We ran r2SCAN on Sc2CoSn6 in Cmmm and found that its bare intraband plasma frequency ħω_p is 4.13 eV, its lowest bare plasma energy over all polarisations is 3.07 eV, its lowest volume plasmon energy Ep is 14.54 eV, its solar absorptivity of the opaque material is 41 %, its visible light transmittance of a 10 nm film is 18 % and its width of the hyperbolic region is 0.00 eV.
When SrRhPdGe2 in I-4m2 is calculated with r2SCAN, the bare intraband plasma frequency ħω_p is 4.42 eV, the lowest bare plasma energy over all polarisations is 4.20 eV, the lowest volume plasmon energy Ep is 14.06 eV, the −ε1/ε2 at 633 nm is 0.26, the solar absorptivity of the opaque material is 44 % and the visible light transmittance of a 10 nm film is 43 %.
When Sc2ZrPd4Ge4 in Immm is calculated with r2SCAN, the bare intraband plasma frequency ħω_p is 3.07 eV, the lowest bare plasma energy over all polarisations is 2.50 eV, the lowest volume plasmon energy Ep is 16.28 eV, the solar absorptivity of the opaque material is 47 %, the visible light transmittance of a 10 nm film is 24 % and the width of the hyperbolic region is 0.00 eV.
When HfZr in C2/m is calculated with r2SCAN, the bare intraband plasma frequency ħω_p is 4.06 eV, the lowest bare plasma energy over all polarisations is 3.99 eV, the −ε1/ε2 at 633 nm is 0.03, the solar absorptivity of the opaque material is 40 % and the visible light transmittance of a 10 nm film is 16 %.